{"compound": "Y3InN4", "space_group": "P3m1", "method": "r²SCAN", "volume of the conventional unit cell (Z = 10) [Å³]": 1193}
{"compound": "AlAsGa₂InP₃", "space_group": "Cm", "method": "LAK", "unit cell volume [Å³]": 366.9, "number of formula units Z": 2}
{"compound": "titanium beryllium carbide (Ti₃Be₄C₅)", "space_group": "R3̄m", "method": "r²SCAN", "volume of the conventional unit cell (hexagonal axes) [Å³]": 305.3, "number of formula units Z": 3}
{"compound": "FeAl₃ intermetallic", "space_group": "P4₂/mnm", "method": "r²SCAN", "conventional cell volume (Z = 4) [Å³]": 243.9}
{"compound": "potassium strontium iodide (K₆SrI₈)", "space_group": "Fm3̄m", "method": "r2SCAN+rVV10", "unit cell volume (60 atoms) [Å³]": 2726}
{"compound": "strontium calcium chloride (Sr₂CaCl₆)", "space_group": "Immm", "method": "r2SCAN+D3(BJ)", "unit-cell volume (18 atoms) [Å³]": 484.2}
{"compound": "FeCoPtNi intermetallic", "space_group": "Pmmm", "method": "PET-OMat-S (machine-learned potential)", "unit cell volume (4 atoms) [Å³]": 49.56, "volume per atom [Å³]": 12.39}
{"compound": "lead sulfide (Pb₂S₅)", "space_group": "P1", "method": "r2SCAN+rVV10", "unit cell volume (Z = 1) [Å³]": 171.2}